DFT results

Crystal	Symmetry	Theory	Result
orthorhombic GaIn₂Au₈	Immm	DFT-r2SCAN	electric field gradient V_zz at In -9.11 ×10²¹ V/m²; EFG asymmetry parameter η at the In site 0.08; magnitude of C_Q(In) 170 MHz; In NQR frequency ν_NQR (highest line) 28.3 MHz; electric field gradient V_zz at Ga 8.02 ×10²¹ V/m²; EFG asymmetry parameter η at the Ga site 0.60
orthorhombic Rh₆Ca₂SrP₆	Immm	DFT-r2SCAN	electric field gradient V_zz at Sr 1.66 ×10²¹ V/m²; EFG asymmetry parameter η at the Sr site 0.57; magnitude of C_Q(Sr) 12.2 MHz; Sr NQR frequency ν_NQR (highest line) 1.98 MHz; electric field gradient V_zz at Ca -0.72 ×10²¹ V/m²; EFG asymmetry parameter η at the Ca site 0.71
orthorhombic Ga₄InZn₂	Immm	DFT-r2SCAN	electric field gradient V_zz at Zn -4.82 ×10²¹ V/m²; EFG asymmetry parameter η at the Zn site 0.08; magnitude of C_Q(Zn) 14.2 MHz; Zn NQR frequency ν_NQR (highest line) 4.26 MHz; electric field gradient V_zz at In 3.39 ×10²¹ V/m²; EFG asymmetry parameter η at the In site 0.88
LaPd10Pt2	Fmmm	DFT-r2SCAN	electric field gradient V_zz at La 1.12 ×10²¹ V/m²; EFG asymmetry parameter η at the La site 0.75; magnitude of C_Q(La) 5.59 MHz; La NQR frequency ν_NQR (highest line) 1.13 MHz
rhombohedral InNi₂Sr	R3̄m	DFT-r2SCAN	electric field gradient V_zz at Sr -8.37 ×10²¹ V/m²; EFG asymmetry parameter η at the Sr site 0.00; magnitude of C_Q(Sr) 61.7 MHz; Sr NQR frequency ν_NQR (highest line) 10.3 MHz; electric field gradient V_zz at Ni 3.08 ×10²¹ V/m²; EFG asymmetry parameter η at the Ni site 0.00
monoclinic Zn₄AuAg	C2/m	DFT-r2SCAN	electric field gradient V_zz at Ag 3.69 ×10²¹ V/m²; EFG asymmetry parameter η at the Ag site 0.64
trigonal ReAgKCl₆	P3̄1c	r2SCAN+rVV10	electric field gradient V_zz at Re -0.29 ×10²¹ V/m²; EFG asymmetry parameter η at the Re site 0.08; magnitude of C_Q(Re) 13.5 MHz; Re NQR frequency ν_NQR (highest line) 4.06 MHz; electric field gradient V_zz at Cl 14.4 ×10²¹ V/m²; EFG asymmetry parameter η at the Cl site 0.33
tetragonal NiCoTi₆	I4/mmm	DFT-r2SCAN	electric field gradient V_zz at Co -3.02 ×10²¹ V/m²; EFG asymmetry parameter η at the Co site 0.00; magnitude of C_Q(Co) 30.6 MHz; Co NQR frequency ν_NQR (highest line) 6.57 MHz; electric field gradient V_zz at Ni 0.45 ×10²¹ V/m²; EFG asymmetry parameter η at the Ni site 0.00
orthorhombic AlNi₁₄Co	Amm2	DFT-r2SCAN	electric field gradient V_zz at Co -3.86 ×10²¹ V/m²; EFG asymmetry parameter η at the Co site 0.50; magnitude of C_Q(Co) 39.2 MHz; Co NQR frequency ν_NQR (highest line) 8.18 MHz; electric field gradient V_zz at Al 0.14 ×10²¹ V/m²; EFG asymmetry parameter η at the Al site 0.26
monoclinic RhMgGd₂O₆	P2₁/c	DFT-r2SCAN	electric field gradient V_zz at Gd -13.0 ×10²¹ V/m²; EFG asymmetry parameter η at the Gd site 0.24; magnitude of C_Q(Gd) 401 MHz; Gd NQR frequency ν_NQR (highest line) 202 MHz; electric field gradient V_zz at Mg 0.59 ×10²¹ V/m²; EFG asymmetry parameter η at the Mg site 0.28
monoclinic PaScTe₄	P2/m	r2SCAN+rVV10	electric field gradient V_zz at Sc -0.21 ×10²¹ V/m²; EFG asymmetry parameter η at the Sc site 0.56; magnitude of C_Q(Sc) 1.11 MHz; Sc NQR frequency ν_NQR (highest line) 0.231 MHz; electric field gradient V_zz at Pa -7.60 ×10²¹ V/m²; EFG asymmetry parameter η at the Pa site 0.73
Cs2Mn(SO4)2·6H2O	P21/c	r2SCAN+U	electric field gradient V_zz at Cs -2.59 ×10²¹ V/m²; EFG asymmetry parameter η at the Cs site 0.92; magnitude of C_Q(Cs) 0.214 MHz; Cs NQR frequency ν_NQR (highest line) 0.042 MHz; electric field gradient V_zz at Mn -2.42 ×10²¹ V/m²; EFG asymmetry parameter η at the Mn site 0.70
rhombohedral Y₄Te₃Se	R3̄m	r2SCAN+rVV10	electric field gradient V_zz at Se -2.51 ×10²¹ V/m²; EFG asymmetry parameter η at the Se site 0.00
Hf6RhZn5	Immm	DFT-r2SCAN	electric field gradient V_zz at Rh -0.60 ×10²¹ V/m²; EFG asymmetry parameter η at the Rh site 0.84
tetragonal Ga₄ZnRh	I4/mcm	DFT-r2SCAN	electric field gradient V_zz at Zn -8.93 ×10²¹ V/m²; EFG asymmetry parameter η at the Zn site 0.00; magnitude of C_Q(Zn) 26.3 MHz; Zn NQR frequency ν_NQR (highest line) 7.90 MHz; electric field gradient V_zz at Ga -4.66 ×10²¹ V/m²; EFG asymmetry parameter η at the Ga site 0.81
tetragonal Ir₃Sc₂Y	P4/mmm	DFT-r2SCAN	electric field gradient V_zz at Y -4.77 ×10²¹ V/m²; EFG asymmetry parameter η at the Y site 0.00; electric field gradient V_zz at Sc -0.59 ×10²¹ V/m²; EFG asymmetry parameter η at the Sc site 0.00; magnitude of C_Q(Sc) 3.13 MHz; Sc NQR frequency ν_NQR (highest line) 0.671 MHz